Heusler NbCo2Al (Fm-3m) was studied in DFT-LDA, where its volume equals 12.4 Å³ per atom.
Within r2SCAN with HSE06 band edges, a Ge atom occupying a P lattice site in cadmium diphosphide (Pna2_1) (4a site, fractional coordinates 0.12, 0.44, 0.35, growth limit where the defect forms most readily) is found to have a formation energy with Fermi level in mid gap of 0.74 eV.
YNb2Ge2 (I4/mmm) was studied in r2SCAN meta-GGA, where its resistivity times mean free path along worst axis equals 39.8 ×10⁻¹⁶ Ω m².
CdInCrO4 (Imma) was studied in HSE06 hybrid DFT, where its sizes of the largest moments within atomic spheres (Cr) equals 2.51 μB.
Within r2SCAN+rVV10, K2AuSb (Cmcm) is found to have a mean Bader charge (K) of 0.76 e, a mean Bader charge (Au) of -0.70 e and a mean Bader charge (Sb) of -0.81 e.
Within r2SCAN+rVV10, hexagonal BN(0001)/TiC(100) (remark: this method missed its lab check) is found to have a static permittivity of the film along the normal of 3.24.
CsFeInF6 (C2) was studied in r2SCAN+U, where its electrons per atom (filled shells, In 5p) equals 0.5, its band centre from the valence band top (filled shells, In 5p) equals -5.95 eV, its electrons per atom (filled shells, F 2p) equals 5.7 and its band centre from the valence band top (filled shells, F 2p) equals -4.96 eV.
A vanadium atom occupying a Mg lattice site in SrMgGe (Pnma) (at the allowed chemical potentials that minimize its formation energy) was studied in r2SCAN with HSE06 band edges, where its formation energy with Fermi level at valence band top (charge +2) equals 1.54 eV, its formation energy with Fermi level at valence band top (charge +1) equals 1.04 eV, its formation energy with Fermi level at valence band top (charge 0) equals 1.04 eV, its formation energy with Fermi level at valence band top (charge -1) equals 1.42 eV and its formation energy with Fermi level at valence band top (charge -2) equals 2.07 eV.
A configurationally random alloy of Ca(CuxAu1−x)2Si2 (x = 0.75) (I4/mmm) was studied in r2SCAN meta-GGA, where its mixing energy equals -0.1 meV/atom, its interaction parameter equals -0.002 eV per shared site, its density equals 5.75 g/cm³ and its volume above Vegard's law equals 0.2 %.
GdRhBr6 (C2) was studied in HSE06 hybrid DFT, where its calculated least direct gap equals 2.96 eV.
Within DFT (PBEsol), YGaO3 (Pm-3m) (at the lattice parameters of LaGaO3) is found to have a calculated smallest direct gap of 3.323 eV.
Within HSE06 hybrid DFT, a F atom occupying an O lattice site in ordered Sr0.25Ca0.75O (Pm-3m) (Wyck. 3d, x/a = 0.5, y/b = 0, z/c = 0) is found to have a transition level above valence band (+1/0) of 5.00 eV and a transition level below conduction band (+1/0) of 0.03 eV.
The (10-10) surface of Sc3AuGa5 (P-62m) (ending in Sc over Ga) was studied in r2SCAN meta-GGA, where its work function equals 3.68 eV.
Within r2SCAN meta-GGA, SrMg9Zn2 (I4_1/amd) is found to have an elastic constant (C11) of 82.2 GPa, an elastic constant (C12) of 20.2 GPa, an elastic constant (C13) of 17.2 GPa, an elastic constant (C33) of 82.7 GPa, an elastic constant (C44) of 31.0 GPa and an elastic constant (C66) of 30.2 GPa.
Within HSE06 hybrid DFT, Cd2Pb2SeS3 (C2) is found to have a mean distance from the Pb site to its 4 nearest neighbours of 2.943 Å.
Within r2SCAN meta-GGA, a Si atom occupying a Ga lattice site next to a Sn atom occupying a Ga lattice site in gallium arsenide is found to have a lowest energy found relative to the nearest pair (charge +2, 5.67 Å apart) of -0.07 eV.
Within SevenNet-l3i5 (machine-learned potential), Pb2AlNbO6 (Fm-3m) (on the lattice of Ba2AlNbO6) is found to have a bulk modulus of 138 GPa.
anorpiment (arsenic trisulfide) (P-1) was studied in r2SCAN+rVV10, where its elastic constant (C24) equals 0.1 GPa, its elastic constant (C25) equals -1.3 GPa, its elastic constant (C26) equals 0.2 GPa, its elastic constant (C34) equals 2.4 GPa, its elastic constant (C35) equals 0.1 GPa and its elastic constant (C36) equals 0.9 GPa.
A F atom occupying an O lattice site in LaY7O12 (C2/c) (8f (0.13, 0.36, 0.03)) was studied in r2SCAN with HSE06 band edges (remark: further charges may be stable), where its unpaired electrons (charge +1) equals 0.00 and its unpaired electrons (charge 0) equals 1.
Within r2SCAN shifted to the HSE06 gap, RbNaPdF6 (P312) is found to have an onset of direct absorption at 1 per μm of 4.76 eV, a calculated onset above band gap of 0.05 eV, an onset of direct absorption at 10 per μm of 6.46 eV, a direct absorption at 589 nm of 0.00 per μm and an efficiency of an ideal solar cell 0.5 μm thick by direct absorption of 0.0 %.
a Ru2Si contact on Si(100), with As segregation was studied in r2SCAN with HSE06 band edges (remark: this method failed its lab check), where its electron barrier equals 0.47 eV and its hole barrier equals 0.65 eV.
Within r2SCAN+rVV10 with HSE06 band edges, R-3m B13C2(01-12) on Fm-3m CrN(100) (remark: this method failed a lab check: a barrier's change between two metals on one substrate) is found to have an electron barrier of 0.62 eV and a hole barrier of 1.00 eV.
C2H7NS (Cc) was studied in TASK, where its hole mass (harmonic mean over directions) equals 1.566 m_e.
Within HSE06 hybrid DFT, PdNiSn4 (P4/mmm) is found to have a formation energy of -0.31 eV per atom.